CuZr2TaS6 [P-31c] by the learned potential PET-MAD, at its own relaxed structure and not DFT's → volume per atom (ML potential) 19.51 Å³ per atom, MLIP formation energy -1.365 eV atom⁻¹, energy above competing phases from a machine-learned potential 97 meV atom⁻¹
V3W2Os3 [Pm] by the learned potential PET-OMATPES, at its own relaxed structure and not DFT's → volume per atom (ML potential) 14.37 Å³ per atom, MLIP formation energy -0.208 eV atom⁻¹, energy above competing phases from a machine-learned potential 42 meV atom⁻¹